First-principles data

At the DFT (LDA) level, scandium mononitride in No. 225 shows a volume of the unit cell of 87.28 Å³ and a number of atoms in the cell of 8.
According to SevenNet-0 (machine-learned potential), Hf$_2$Zr$_3$N$_4$ in No. 164 has a unit cell volume (Z = 1) of 121.6 Å³ and a volume per atom of 13.51 Å³.